Compound; Space group; System; Theory; Result
L21 ScNi2Ga; -; -; r²SCAN; "plasma frequency 5.39 eV; rms Fermi velocity 5.09 ×10⁵ m/s; resistivity times mean free path 8.79 ×10⁻¹⁶ Ω m²"
cubic Pt7Cu; Fm-3m; -; optB86b-vdW; density of states within about 0.2 eV of the Fermi level 1.240 states/eV per atom
orthorhombic Sr3CoNbO7; Aea2; -; r2SCAN+U; "hole mass (along a) 0.63 m_e; hole mass (along b) 0.64 m_e"
tetragonal ThCo2Si2; I4/mmm; -; r²SCAN; "elastic constant (C11) 276 GPa; elastic constant (C12) 90.0 GPa; elastic constant (C13) 110 GPa; elastic constant (C33) 242 GPa; elastic constant (C44) 106 GPa; elastic constant (C66) 93.6 GPa"
monoclinic V3Mo3Ru; P21/m; -; r²SCAN; "mean Bader basin volume (V) 10.8 Å³; mean Bader basin volume (Mo) 16.1 Å³; mean Bader basin volume (Ru) 19.0 Å³"
hexagonal CaIrO3; P6322; -; r²SCAN; density of states within about 0.4 eV of the Fermi level 0.456 states/eV per atom
trigonal LaAlWO6; P312; -; GAM; volume 13.1 Å³/atom
face-centered cubic Rh(111) with a body-centered cubic Nb(111) overlayer; -; -; r2SCAN+rVV10; "work of separation 4.88 J/m²; shortest distance across 2.47 Å; contact potential -1.31 eV"
MgZrSi2O7; C2; -; r²SCAN; volume 11.5 Å³/atom
triclinic Y14Ge4O29F5; P1; -; r²SCAN; hole mass (along a) 2.3 m_e
triclinic NaFe2(HPO4)(PO4); P-1; at a temperature of 300 K; r2SCAN+U; "cubic forces at classical thermal displacements percent of harmonic 15; four phonon percent of heat carrying phonons scattering 22; tunnelling percent of conductivity 34"
tetragonal Ag2CuTaTe4; P-42m; -; HSE06 + SOC; "undoped Seebeck coefficient (a, 900 K) 550 μV/K; undoped Seebeck coefficient (c, 900 K) 50 μV/K"